Calculated properties

crystal	space group	theory	result
ordered Sn0.1Ge0.9	I-4	r2SCAN meta-GGA	unit cell volume (20 atoms) 476.4 Å³
Ag5Sn	R32	r2SCAN+D3(BJ)	volume of the unit cell (hexagonal axes) 320.1 Å³; number of formula units Z 3
hcp Fe	-	r2SCAN meta-GGA	volume of the conventional unit cell 24.34 Å³; number of atoms in the cell 2; volume per atom 12.17 Å³
Ta2Ti2P3N	I4/mmm	SevenNet-0 (machine-learned potential)	volume of the unit cell (16 atoms) 231.7 Å³; volume per atom 14.48 Å³
CaHf5Pd	P1	r2SCAN meta-GGA	unit cell volume (56 atoms) 1310 Å³
Mg14ZnSn	Amm2	DFT (PBE)	unit cell volume (Z = 2) 716.0 Å³
MgSn2Pb2Se3Te2	Cm	SevenNet-0 (machine-learned potential)	volume of the unit cell (Z = 2) 592.6 Å³
RhPd	P-3m1	HSE06 hybrid DFT	unit-cell volume 57.11 Å³; number of formula units Z 2; volume per atom 14.28 Å³
Pb2NiNb2O8	P21/m	PBE+U	unit cell volume (Z = 2) 442.8 Å³
CsSnVSe4	P-1	r2SCAN+rVV10	cell volume V (Z = 2) 453.0 Å³
TiV2C2N	C2	HSE03	cell volume (Z = 2) 107.5 Å³
CaY2Ge4O12	Cmme	r2SCAN meta-GGA	unit cell volume 1018 Å³; number of formula units Z 4